PET-OMat-S (machine-learned potential) gives nickel antimonide (NiSb) (F-43m) a volume of the unit cell (Z = 4) of 184.3 Å³ and a volume per atom of 23.04 Å³.
GGA-PBEsol predicts that Lu1 O8 P1 Sb1 Y1 (I-4m2) has a volume of the unit cell of 312.8 Å³ and a number of atoms in the cell of 24.
vdW-DF3-opt2 predicts that BaAu (P63/mmc) has a unit-cell volume of 317.9 Å³ and a number of formula units Z of 4.
PBE+D3(BJ) gives 6H-cadmium iodide (P-3m1) a unit cell volume of 319.2 Å³ and a number of atoms in the cell of 9.
PET-OMat-S (machine-learned potential) predicts that Ir2GaPb (P-6m2) has a unit-cell volume of 77.32 Å³ and a number of formula units Z of 1.
r2SCAN+rVV10 predicts that RuTa3Se8 (Imm2) has a cell volume (Z = 2) of 518.9 Å³.
r2SCAN+SOC gives Al1 C1 Ta2 (Cm) a unit cell volume of 114.1 Å³ and a number of atoms in the cell of 8.
GFN1-xTB (tight binding) gives Mo1 S4 Zr1 (P-6m2) (remark: doubtful: it relaxed to a cell whose proportions differ from the given one's by over 8%) a conventional cell volume of 116.8 Å³ and a number of formula units Z of 1.
r2SCANh gives Cu2 Mo1 O5 (C2/m) a unit-cell volume of 425.6 Å³ and a number of atoms in the cell of 32.
r²SCAN gives Cr2 Fe5 (I4/mmm) a unit cell volume (Z = 2) of 161.5 Å³.
GGA-PBEsol gives Ga2 Pb1 S2 Se2 (Cccm) a volume of the conventional unit cell of 677.3 Å³ and a number of atoms in the cell of 28.
r²SCAN predicts that BaCa2O3 (P-3m1) has a cell volume V (Z = 12) of 1140 Å³.
LDA predicts that Al2 Ga2 In3 Sb7 (I-4m2) has a cell volume (28 atoms) of 852.1 Å³.
r²SCAN predicts that Ba3 Ca1 O9 Rh2 (P-3m1) has a unit cell volume of 208.7 Å³ and a number of atoms in the cell of 15.
r²SCAN predicts that Cu1 Fe2 Na1 O4 (P2₁) has a volume of the unit cell of 225.1 Å³, a number of atoms in the cell of 16 and a volume per atom of 14.07 Å³.
r²SCAN gives Mg3MnNi2 (Fd-3m) a volume of the conventional unit cell (96 atoms) of 1504 Å³.